formula & symmetry & system & functional & remark & result \\
\hline
β-Si₃N₄ & - & substitutional hafnium impurity at the silicon site complexed with antisite silicon on the nitrogen sublattice & PBE0 & - & transition level above valence band (+1/0) 3.53 eV; transition level above valence band (0/-1) 3.77 eV; transition level above valence band (-1/-2) 5.04 eV \\
anatase TiO2 & I41/amd & interstitial Al & DD-RSH-CAM & - & transition level above valence band (+3/+2) 4.12 eV \\
wurtzite AlN & - & substitutional gallium impurity at the aluminum site complexed with an aluminum-site vacancy & DFT-HSE06 & Ga_Al–v_Al can rearrange into a lower defect & transition level above valence band (+1/0) 1.02 eV; transition level below conduction band (+1/0) 4.58 eV; transition level above valence band (0/-1) 2.00 eV; transition level below conduction band (0/-1) 3.60 eV; transition level above valence band (-1/-2) 2.42 eV; transition level below conduction band (-1/-2) 3.18 eV \\
tetragonal Mg₃CaSiN₄ & I4₁/a, No. 88 & silicon-site vacancy & r2SCAN with HSE06 band edges & further charges may be stable & transition level above valence band (+1/-1) 2.07 eV; transition level below conduction band (+1/-1) 1.64 eV; transition level above valence band (-3/-4) 2.61 eV; transition level below conduction band (-3/-4) 1.10 eV \\
wolframite-type InVO4 & P2/c & O vacancy, site 4g at 0.29 0.4 0.04 & r2SCAN with HSE06 band edges & further charges may be stable & transition level above valence band (+2/+1) 2.42 eV; transition level below conduction band (+2/+1) 0.61 eV; transition level above valence band (+1/0) 2.59 eV; transition level below conduction band (+1/0) 0.44 eV \\
Ba2InGaO5 & Imma & F on O's site, site 8g at 0.25 0.01 0.25 & DFT-HSE06 & further charges may be stable & transition level above valence band (+1/0) 2.89 eV; transition level below conduction band (+1/0) 0.01 eV \\
hexagonal GaN & - & substitutional arsenic impurity at the nitrogen site complexed with a substitutional iron impurity at the gallium site & DFT-r2SCAN & - & transition level above valence band (+2/+1) -0.10 eV; transition level above valence band (+1/0) 0.94 eV; transition level above valence band (0/-1) 2.34 eV \\
chalcopyrite AlCuS₂ & - & hydrogen interstitial & DD-RSH-CAM & - & transition level above valence band (+1/-1) 1.94 eV; transition level below conduction band (+1/-1) 2.01 eV \\
sapphire (Al₂O₃) & - & substitutional silicon impurity at the aluminum site complexed with an oxygen-site vacancy & PBE0 & Si_Al–v_O(-3) can rearrange into a lower defect; Si_Al–v_O can rearrange into a lower defect & transition level above valence band (-2/-3) 7.83 eV \\
monoclinic Au₃SnP₇ (gold tin phosphide) & P2₁/m, No. 11 & substitutional selenium impurity at the phosphorus site, site 4f at 0.28 0.09 0.2 & DFT-HSE06 & - & transition level above valence band (+1/0) 0.46 eV; transition level below conduction band (+1/0) 0.01 eV \\
orthorhombic Ca₂MgAs₂ (calcium magnesium arsenide) & Cmc2₁, No. 36 & substitutional selenium impurity at the arsenic site, site 4a at 0 0.18 0.75 & r2SCAN+rVV10 with HSE06 band edges & - & transition level above valence band (+1/0) 1.87 eV; transition level below conduction band (+1/0) 0.02 eV \\
O₆₃.₆₄Zr₁₈.₁₈Al₁₈.₁₈ glass & - & chlorine interstitial, mean over sites & DFT-HSE06 & this method failed its lab check; a learned potential made the glass & transition level above valence band (+1/0) 2.06 eV; transition level below conduction band (+1/0) 3.21 eV; transition level above valence band (0/-1) 1.14 eV; transition level below conduction band (0/-1) 4.13 eV; transition level above valence band (+1/-1) 1.60 eV; transition level below conduction band (+1/-1) 3.67 eV \\